Calculated properties

CsP<sub>2</sub>S<sub>7</sub>V (C2); DFT-PBEsol; unit-cell volume (Z = 2) 548.2 Å³; volume per atom 24.92 Å³
Cu<sub>2</sub>NaSe<sub>4</sub>V (P1); r2SCAN+rVV10; unit-cell volume 369.8 Å³; number of formula units Z 2
YSb3Se6 (P21/m); r2SCAN+rVV10; unit-cell volume (20 atoms) 554.8 Å³
AuCl<sub>3</sub>Cu<sub>2</sub> (P-3m1); DFT-PBEsol; unit-cell volume (Z = 1) 101.9 Å³
CdSe<sub>2</sub>Zn (P3m1); DFT-PBEsol; unit-cell volume 100.9 Å³; number of formula units Z 1; volume per atom 25.23 Å³
PaRb<sub>3</sub>Se<sub>6</sub>Tl<sub>2</sub> (C2/m); r2SCAN+rVV10; unit-cell volume (Z = 2) 761.3 Å³
Ga<sub>6</sub>N<sub>5</sub>P (P31m); MACE-MPA-0 (machine-learned potential); unit-cell volume 155.7 Å³; number of atoms in the cell 12
Fe<sub>6</sub>GaGe (P-6m2); DFT-r2SCAN; unit-cell volume 97.81 Å³; number of atoms in the cell 8
LaTa3W3MoS14 (P63/m); r2SCAN+rVV10; unit-cell volume (44 atoms) 898.5 Å³; volume per atom 20.42 Å³
AlAs<sub>2</sub>In<sub>3</sub>P<sub>2</sub> (P3m1); PBEsol+D3(BJ); unit-cell volume (8 atoms) 200.7 Å³
ordered Ge<sub>0.25</sub>Si<sub>0.75</sub>O<sub>2</sub> (C2); rigid-ion Morse (force field); unit-cell volume (24 atoms) 347.7 Å³
MnNiO<sub>3</sub> (Pm-3m); DFT-r2SCAN; unit-cell volume 48.55 Å³; number of formula units Z 1
Li<sub>2</sub>NbO<sub>6</sub>Ta (R-3); DFT (LDA); unit-cell volume (hexagonal axes) 308.9 Å³; number of formula units Z 3; volume per atom 10.30 Å³
ZrFeNi4 (F-43m); DFT-r2SCAN; unit-cell volume (24 atoms) 301.2 Å³
Au<sub>2</sub>Ca<sub>6</sub>Cs<sub>2</sub>PbSb<sub>3</sub> (P4mm); r2SCAN+rVV10; unit-cell volume (14 atoms) 458.2 Å³
Bi<sub>5</sub>Ni<sub>6</sub>Sb (R32); SevenNet-l3i5 (machine-learned potential); unit-cell volume (hexagonal axes, 36 atoms) 697.3 Å³
Ba<sub>2</sub>GeMg<sub>6</sub>Si<sub>2</sub> (Ima2); PET-OMat-S (machine-learned potential); unit-cell volume (44 atoms) 1155 Å³
B<sub>2</sub>PbS<sub>4</sub> (I422); DFT-PBEsol; unit-cell volume (Z = 2) 261.0 Å³; volume per atom 18.65 Å³
alpha-PtTi; SG4; unit-cell volume (4 atoms) 60.36 Å³
MoPd2 (Immm); SevenNet-0 (machine-learned potential); unit-cell volume 91.31 Å³; number of atoms in the cell 6
rock-salt hafnium(III) nitride; DFT-r2SCAN; unit-cell volume (Z = 4) 92.68 Å³; volume per atom 11.59 Å³
diindium selenide (In<sub>2</sub>Se) (P-3m1); vdW-DF-cx; unit-cell volume (3 atoms) 83.04 Å³; volume per atom 27.68 Å³
Al<sub>18</sub>GeMgMo<sub>9</sub>Zn<sub>7</sub> (P1); DFT-r2SCAN; unit-cell volume (36 atoms) 531.4 Å³
MgZn3O2S2 (C2); DFT-HSE06; unit-cell volume 250.6 Å³; number of formula units Z 2; volume per atom 15.66 Å³
Cl<sub>9</sub>Tl<sub>3</sub>W<sub>2</sub> (R3m); r2SCAN+U; unit-cell volume (hexagonal axes) 1153 Å³; number of formula units Z 3
Al<sub>4</sub>Nb<sub>2</sub>Y (I4/mmm); mBEEF; unit-cell volume 256.4 Å³; number of formula units Z 2
ordered NbTe<sub>1.25</sub>S<sub>0.75</sub> (Cm); r2SCAN+rVV10; unit-cell volume 592.9 Å³; number of atoms in the cell 24
In2NAs (R3m); DFT-PBE; unit-cell volume (hexagonal axes) 267.4 Å³; number of atoms in the cell 12
CsVAs2S7 (C2); DFT-PBEsol; unit-cell volume 582.5 Å³; number of atoms in the cell 22
GeNiP<sub>3</sub> (Cc); DFT-PBEsol; unit-cell volume 313.5 Å³; number of atoms in the cell 20
AsP<sub>2</sub>Sr (P-1); DFT-r2SCAN; unit-cell volume 189.8 Å³; number of formula units Z 2; volume per atom 23.73 Å³
MoPdRh<sub>7</sub> (Imm2); DFT-PBEsol; unit-cell volume 247.8 Å³; number of atoms in the cell 18